DFT results

r2SCAN+rVV10 predicts that alpha-PtO2 [P-3m1, No. 164] has a volume of the conventional unit cell (Z = 1) of 33.96 Å³. r2SCAN meta-GGA predicts that HfNb3TeS [P4mm] has a volume of the conventional unit cell (Z = 1) of 118.8 Å³.